Calculated properties

[LDA] AlP [P42/mnm], +3% biaxial strain in the (100) plane, other dimensions held: strain energy = 22.08 meV atom⁻¹, half-trace of the in-plane stress tensor (compression negative) = 5.322 GPa
[HSE06] W8Al3B [P422]: DOS within ~0.4 eV of EF = 0.443 states/eV per atom
[LDA] SrIr2In2 [I4/mmm, tetragonal]: volume = 21.7 Å³ per atom
[r²SCAN+rVV10] C7H5N4Tl [C2/c, monoclinic]: B/G = 3.86, speed of longitudinal sound waves = 2.74 km/s, sound velocity vT (shear mode) = 1.20 km/s, Debye sound velocity vD = 1.36 km/s, Debye temperature θD = 181 K, theoretical minimum κL = 0.57 W/mK
[r²SCAN with HSE06 band edges] Rb2Cu2TiS4 [P42/mcm], Er replacing Cu (remark: further charges may be stable): 300 K emission peak width (FWHM) for capture of a VBM hole by the 0 charge state = 0.28 eV
[r²SCAN] VRh8 [I4/mmm, tetragonal]: average atomic basin volume of vanadium from Bader analysis = 8.8 Å^3, average atomic basin volume of rhodium from Bader analysis = 14.2 Å^3
[r²SCAN+rVV10 shifted to the HSE06 gap] Rb2TiSb2 [Ibam, orthorhombic]: computed absorption onset relative to the band gap = 0.02 eV, photon energy at which the direct absorption coefficient reaches 10 μm⁻¹ = 0.80 eV, linear absorption coefficient (direct transitions, 589 nm) = 9.8 per μm, ideal solar cell efficiency for a 0.5 μm thick absorber with direct absorption only = 21.6 %
[r²SCAN] VNi12Zn3 [P4/mmm, tetragonal]: volume = 11.0 Å³ per atom
[r²SCAN+U] Li4Ni3Mn3Te2O16 [Cm, monoclinic]: per-atom electron population of the occupied Te(5p) states = 1.3, occupied Te 5p band centre relative to the VBM = -6.80 eV, per-atom electron population of the occupied O(2p) states = 5.1, occupied O 2p band centre relative to the VBM = -3.89 eV
[r²SCAN+rVV10] trigonal SiO2(10-10) on a wurtzite-derived Mg2PN3(100) substrate: shortest interatomic distance across the interface = 1.73 Å
[MACE-MPA-0 (machine-learned potential)] VRu2Zn [P4/mmm] (remark: without LO-TO splitting): highest phonon wavenumber at q = 0 (without LO–TO splitting) = 251 cm^-1
[r²SCAN] Sr3La3Zn2RuO12 [Cm, monoclinic]: largest sphere-integrated spin magnetic moment = 1.53 Bohr magnetons
[PET-OMat-S (machine-learned potential)] HfPd5 [Cmmm, orthorhombic]: frequency of the lowest Γ-point optical mode (negative values denote imaginary frequencies) = 105.6 cm^-1
[r²SCAN] Au2GeMoO6 [P21/m, monoclinic]: computed energy band gap = 0.84 eV
[HSEsol] double perovskite Ba2CdWO6 [Fm-3m, cubic]: frequency of the lowest Γ-point optical mode (negative values denote imaginary frequencies) = -85.25 cm^-1
[r²SCAN] SrPt4Ga2 [P42/mnm, tetragonal]: Sr 4d PDOS at EF (states/eV/Sr atom) = 0.27, Pt 5d PDOS at EF (states/eV/Pt atom) = 0.33, Ga 4s PDOS at EF (states/eV/Ga atom) = 0.10, Ga 4p PDOS at EF (states/eV/Ga atom) = 0.27